Simulation summary

Compound  Case  Method  Full width at half maximum of the emission band at 300 K for hole capture at charge 0 [eV]
arsenopyrite-type FeSbS  oxygen-on-sulfur substitution (O_{S})  r2SCAN with HSE06 band edges  0.26